With r²SCAN, we obtain for Ir8Zn (I4/mmm) a cell volume V of 255.6 Å³ and a number of formula units Z of 2. With LDA, we obtain for MgGa2Se4 (P-42m) a cell volume V (7 atoms) of 169.2 Å³ and a volume per atom of 24.17 Å³. Calculations on CaTaNO2 (P4mm) with WC yield a cell volume V of 65.40 Å³, a number of formula units Z of 1 and a volume per atom of 13.08 Å³. Calculations on ScTiIn (Cmcm) with HSE06 yield a cell volume V of 251.9 Å³, a number of atoms in the cell of 12 and a volume per atom of 20.99 Å³. With GGA-PBEsol, we obtain for Ca3CdO4 (Pm-3m) a cell volume V (8 atoms) of 106.8 Å³. Calculations on B1 PbSe with r2SCAN+rVV10 yield a cell volume V of 231.5 Å³ and a number of formula units Z of 4. With PET-OMat-S (machine-learned potential), we obtain for HfVO4 (I41md) a cell volume V (Z = 4) of 276.6 Å³ and a volume per atom of 11.52 Å³. Calculations on tetragonal BaPbO3 (I4/mcm) with r²SCAN yield a cell volume V (Z = 4) of 315.2 Å³ and a volume per atom of 15.76 Å³. With MACE-MPA-0 (machine-learned potential), we obtain for LaLu2TiO6 (P3m1) a cell volume V (Z = 1) of 129.6 Å³. With r2SCAN+rVV10, we obtain for P2Te (C2/m) a cell volume V of 286.8 Å³ and a number of atoms in the cell of 12. With r²SCAN, we obtain for RbMoO3 (Pm-3m) a cell volume V (Z = 1) of 62.35 Å³ and a volume per atom of 12.47 Å³. With r²SCAN, we obtain for Ru2SiS4 (Fd-3m) a cell volume V (Z = 8) of 943.6 Å³ and a volume per atom of 16.85 Å³. Calculations on Ba7Sr6Hg(O2)14 (P-1) with r²SCAN yield a cell volume V of 661.9 Å³ and a number of formula units Z of 1. Calculations on Sr3MgO4 (Pm-3m) with PET-OMAD-S+D3(BJ) (machine-learned potential) yield a cell volume V (Z = 1) of 119.8 Å³. With rVV10, we obtain for C20H8Cl2Mn2O8S2 (P-1) a cell volume V of 545.0 Å³ and a number of formula units Z of 1. With MACE-MPA-0 (machine-learned potential), we obtain for Ni3Cu (R-3m) a cell volume V (hexagonal axes) of 133.9 Å³ and a number of formula units Z of 3. With r2SCAN+rVV10, we obtain for PdTcBr6 (C2/m) a cell volume V of 455.0 Å³ and a number of atoms in the cell of 16. With r²SCAN, we obtain for Rb2CrSnTe4 (I222) a cell volume V (Z = 2) of 590.6 Å³. Calculations on MgTiCuZn (F-43m) with r²SCAN yield a cell volume V (Z = 4) of 241.0 Å³. With MACE-MPA-0 (machine-learned potential), we obtain for Zn2GaAl (Pmma) a cell volume V (8 atoms) of 131.1 Å³ and a volume per atom of 16.38 Å³. Calculations on CsLiWO4 (P6_3) with GGA-PBE yield a cell volume V of 287.3 Å³ and a number of formula units Z of 2. With r²SCAN, we obtain for In3GeO6 (Cmc2_1) a cell volume V (40 atoms) of 517.6 Å³ and a volume per atom of 12.94 Å³. Calculations on SnH3BrClF (Pnma) with r2SCAN+D3(BJ) yield a cell volume V (Z = 4) of 593.2 Å³. With GGA-PBEsol, we obtain for ZrPt2 (Immm) a cell volume V (Z = 2) of 102.5 Å³.